First-principles data

Conduction-band electrons in AuAsTeO6 (space group P-31c) was studied in r2SCAN + spin-orbit coupling (remark: The undoped crystal's own electrons and holes change the coefficient by 10 μV/K or more up to 10²⁰ per cm³ at 300 K, up to 10²⁰ at 600 K and up to 10²⁰ at 900 K, and the second set's often at heavier doping and lower temperature too. Those values, of which some even have their sign reversed, hang on the overlap, and on giving electrons and holes the same relaxation time. r2SCAN can close a real gap), where its Seebeck coefficient at 900 K (doping 1e+18 per cm³) equals -5 μV/K, its Seebeck coefficient at 900 K (doping 1e+19 per cm³) equals -6 μV/K, its Seebeck coefficient at 900 K (doping 1e+20 per cm³) equals -11 μV/K and its Seebeck coefficient at 900 K (doping 1e+21 per cm³) equals -29 μV/K.
P-type transport in ZnAg2SiO4 (space group I-4) was studied in HSE06 + spin-orbit coupling, where its Seebeck coefficient at 900 K (doping 1e+18 per cm³) equals 871 μV/K, its Seebeck coefficient at 900 K (doping 1e+19 per cm³) equals 673 μV/K, its Seebeck coefficient at 900 K (doping 1e+20 per cm³) equals 474 μV/K and its Seebeck coefficient at 900 K (doping 1e+21 per cm³) equals 276 μV/K.
Within r2SCAN + spin-orbit coupling, p-type transport in Sn2Zn2AsP3 (space group C2) (remark: The undoped crystal's own electrons and holes change the coefficient by 10 μV/K or more up to 10¹⁸ per cm³ at 900 K, and the second set's often at heavier doping and lower temperature too. Those values hang on the gap, and on giving electrons and holes the same relaxation time. r2SCAN usually makes a gap too narrow. HSE06 gives these bands a gap of 1.37 eV) is found to have a Seebeck coefficient at 900 K (doping 1e+18 per cm³) of 648 μV/K, a Seebeck coefficient at 900 K (doping 1e+19 per cm³) of 466 μV/K, a Seebeck coefficient at 900 K (doping 1e+20 per cm³) of 276 μV/K and a Seebeck coefficient at 900 K (doping 1e+21 per cm³) of 114 μV/K.
Within HSE06 + spin-orbit coupling, p-type transport in SnCaTeO6 (space group P312) (remark: The holes are so heavy that they may hop rather than move in bands, which the calculation assumes) is found to have a Seebeck coefficient at 900 K (doping 1e+18 per cm³) of 895 μV/K, a Seebeck coefficient at 900 K (doping 1e+19 per cm³) of 696 μV/K, a Seebeck coefficient at 900 K (doping 1e+20 per cm³) of 498 μV/K and a Seebeck coefficient at 900 K (doping 1e+21 per cm³) of 301 μV/K.
Within HSE06 + spin-orbit coupling, p-type transport in glaserite-type V2ScK3O8 is found to have a Seebeck coefficient at 900 K (doping 1e+18 per cm³) of 848 μV/K, a Seebeck coefficient at 900 K (doping 1e+19 per cm³) of 650 μV/K, a Seebeck coefficient at 900 K (doping 1e+20 per cm³) of 451 μV/K and a Seebeck coefficient at 900 K (doping 1e+21 per cm³) of 253 μV/K.
Conduction-band electrons in SnMg2SiAs4 (space group I-4) was studied in r2SCAN + spin-orbit coupling, where its Seebeck coefficient at 900 K (doping 1e+18 per cm³) equals -641 μV/K, its Seebeck coefficient at 900 K (doping 1e+19 per cm³) equals -445 μV/K, its Seebeck coefficient at 900 K (doping 1e+20 per cm³) equals -264 μV/K and its Seebeck coefficient at 900 K (doping 1e+21 per cm³) equals -126 μV/K.
Conduction-band electrons in TaTe4 (space group P4/mcc) was studied in HSE06 + spin-orbit coupling, where its Seebeck coefficient at 900 K (doping 1e+18 per cm³) equals -11 μV/K, its Seebeck coefficient at 900 K (doping 1e+19 per cm³) equals -10 μV/K, its Seebeck coefficient at 900 K (doping 1e+20 per cm³) equals -10 μV/K and its Seebeck coefficient at 900 K (doping 1e+21 per cm³) equals -6 μV/K.
Within r2SCAN + spin-orbit coupling, p-type transport in GaZnON (space group Pca21) is found to have a Seebeck coefficient at 900 K (doping 1e+18 per cm³) of 757 μV/K, a Seebeck coefficient at 900 K (doping 1e+19 per cm³) of 559 μV/K, a Seebeck coefficient at 900 K (doping 1e+20 per cm³) of 362 μV/K and a Seebeck coefficient at 900 K (doping 1e+21 per cm³) of 178 μV/K.